{"formula": "Pd3Rh2", "sg": "R-3m", "xc": "r2SCAN", "volume of the unit cell (hexagonal axes) [Å³]": 216.4, "number of atoms in the cell": 15}
{"formula": "LiAlC2N4", "sg": "P42/nnm", "xc": "B3LYP", "volume of the unit cell [Å³]": 207.5, "number of formula units Z": 2}
{"formula": "SnTlClF2", "sg": "Amm2", "xc": "rev-vdW-DF2", "volume of the unit cell [Å³]": 253.5, "number of formula units Z": 2}
{"formula": "Mn3Cl8", "sg": "R-3m", "xc": "r2SCAN+rVV10", "volume of the unit cell (hexagonal axes) [Å³]": 745.1, "number of formula units Z": 3}